C16H11Cl3O5 in P-1, triclinic; r2SCAN+rVV10 shifted to the HSE06 gap; RI at 589 nm (vibration direction 42° from b): 1.63; RI at 589 nm (vibration direction 50° from b): 2.19; principal refractive index at 589 nm (axis inclined 30° to c): 2.69
Li2HgGeS2Te2 in Fmm2; DFT-r2SCAN (remark: doubtful: two programs disagree under PBEsol); length of lattice vector c: 11.63 Å
ZrSn2S4Se2 in P3m1, at 1 GPa; PET-OMat-S+D3(BJ) (machine-learned potential); lowest zone-center optical phonon frequency (negative if imaginary): 28.07 cm^-1
Ba4CoTaO8 in Cmmm, orthorhombic; r2SCAN+U; elastic stiffness constant C11: 177 GPa; elastic stiffness constant C12: 73.8 GPa; elastic stiffness constant C13: 42.7 GPa; elastic stiffness constant C22: 186 GPa; elastic stiffness constant C23: 69.1 GPa; elastic stiffness constant C33: 180 GPa
Be2TeSe in I-42d, tetragonal, substitutional Sb on the Te site; the study of a defect (r2SCAN+rVV10, against HSE06's band edges, with one trapped carrier's self-interaction removed); mid-gap defect formation energy in the most favourable chemical-potential limit: 0.74 eV
CaZn2N2 in P-3m1; DD-r2SCANH with spin-orbit coupling; offset of the lowest direct gap above the band gap computed with DD-r²SCANH: 0.00 eV
K2Mg(CO3)2·4H2O in P21/c, holes; r2SCAN + SOC (remark: The holes are so heavy that they may hop rather than move in bands, which the calculation assumes); Seebeck coefficient at 300 K and a carrier concentration of 1e+18 cm⁻³: 841 μV K⁻¹; Seebeck coefficient at 300 K and a carrier concentration of 1e+19 cm⁻³: 643 μV K⁻¹; Seebeck coefficient at 300 K and a carrier concentration of 1e+20 cm⁻³: 445 μV K⁻¹; Seebeck coefficient at 300 K and a carrier concentration of 1e+21 cm⁻³: 246 μV K⁻¹
Pt2B in P63/mmc, +2.25% biaxial strain in the (0001) plane, other dimensions held; DFT-r2SCAN; D(E) averaged from about 0.2 eV below to about 0.2 eV above EF: 0.529 states/eV per atom; total energy per atom referenced to zero strain: 18.17 meV per atom; average in-plane normal stress (+ tensile, − compressive): 9.599 GPa
Ba4LaZr3O12 in Im-3m, cubic; DFT-r2SCAN; μ_0M_s: 0.037 T; spin polarization at EF: -92 %
amorphous As6Se68S26; r2SCAN+rVV10 (remark: a learned potential made the glass); dens.: 3.686 g/cm3; elastic modulus: 10.625 GPa; average coordination number: 2.053; average nearest-neighbor bond length: 2.294 Å; formation energy per atom (E_form): 0.085 eV/atom
Rb2Cu2TiS4 in P42/mcm, tetragonal, substitutional Co on the Cu site; r2SCAN with HSE06 band edges (remark: further charges may be stable); luminescence band width at 300 K for capture of an electron by the defect with charge +1: 0.28 eV
cation-ordered rock-salt lithium orthoniobate, H interstitial; r2SCAN with HSE06 band edges (remark: further charges may be stable); (+1/-1) charge transition level above the VBM: 4.61 eV; (+1/-1) charge transition level below the CBM: 0.90 eV
Zr2Ir2Ge in C2/c; DFT-r2SCAN; computed Eg (with SOC): 0.00 eV
BaYBSe4 in P21/m, monoclinic; r2SCAN+rVV10; energy separation between the two highest valence bands: 0.42 eV
ScNi3Al2 in P6/mmm, hexagonal; DFT-r2SCAN; average volume per atom: 13.8 A^3/atom
C15 MgZn2; DFT-r2SCAN; D(E) averaged from about 0.2 eV below to about 0.2 eV above EF: 0.208 states/eV per atom; free-carrier plasma energy averaged over all directions: 6.331 eV; ρ0λ averaged over transport directions: 15.10 10⁻¹⁶ Ω m²
La2ScIn in I4/mmm, tetragonal; DFT-r2SCAN; absorption cross section per particle volume (C_abs/V) for a small sphere immersed in water, 400 to 700 nm: 15 μm²/μm³; absorption cross section per particle volume (C_abs/V) for a small sphere immersed in water, 700 to 1350 nm: 4.5 μm²/μm³
DyAsSe in Pnma, orthorhombic; DFT-r2SCAN; average Bader charge of Dy: 1.81 e; average Bader charge of As: -0.56 e; average Bader charge of Se: -1.24 e
GaPbBi in I4mm, tetragonal; DFT-PBEsol; electron-phonon resistivity ρe-ph at 300 K in the lowest-resistivity direction (SOC included): 42.66 μΩ-cm; resistivity anisotropy ρ_max/ρ_min with SOC: 1.70; phonon contribution to the resistivity at 77 K (Ziman formula, spin-orbit effects included): 12.09 μΩ-cm; relative temperature coefficient of the electron-phonon resistivity, d(ln ρ)/dT, at 300 K with spin-orbit coupling (SOC): 0.336 % per K; Drude momentum relaxation time at T = 300 K including spin–orbit interaction: 1.7 fs; PBEsol+SOC intraband plasma frequency: 7.52 eV
CaCuP2 in Cmcm, orthorhombic; DFT-r2SCAN; N_3d(EF) of Ca in states/(eV·Ca atom): 0.11; N_3d(EF) of Cu in states/(eV·Cu atom): 0.13; N_3p(EF) of P in states/(eV·P atom): 0.31
CsGdSeS in P-6m2, hexagonal; r2SCAN+rVV10; effective mass of holes in the a–b plane: 0.79 m0
arsenic triiodide in R-3, rhombohedral; DFT-HSE06; E_form: -0.21 eV/atom; vs measured: formation enthalpy -58.2 kJ/mol (D0_5, trigonal, 298 K)
Ca2LaGa4 in Immm, orthorhombic; DFT-r2SCAN; E_form: -0.66 eV/atom
KBaSb in P4/nmm; DFT-r2SCAN; average volume per atom: 49.6 A^3/atom